Computed values

| Compound | Space group | Method | Result |
|---|---|---|---|
| Cd<sub>2</sub>Cs<sub>2</sub>SnTe<sub>4</sub> | C2/m | r2SCAN+rVV10 | mean Bader charge on cesium atoms 0.76 e; mean Bader charge on cadmium atoms 0.55 e; mean Bader charge on tin atoms 0.76 e; mean Bader charge on tellurium atoms -0.85 e |
| K3VO2(SO4)2 | P21 | DFT (r2SCAN) | mean Bader charge on potassium atoms 0.90 e; mean Bader charge on vanadium atoms 2.24 e; mean Bader charge on sulfur atoms 4.04 e; mean Bader charge on oxygen atoms -1.30 e |
| AgCu<sub>3</sub> | C2/m | DFT (r2SCAN) | mean Bader charge on copper atoms 0.03 e; mean Bader charge on silver atoms -0.10 e |
| Ag<sub>2</sub>FeO<sub>8</sub>RbV<sub>2</sub> | P-3 | r2SCAN+U | mean Bader charge on rubidium atoms 0.87 e; mean Bader charge on silver atoms 0.69 e; mean Bader charge on iron atoms 2.02 e; mean Bader charge on vanadium atoms 2.25 e; mean Bader charge on oxygen atoms -1.10 e |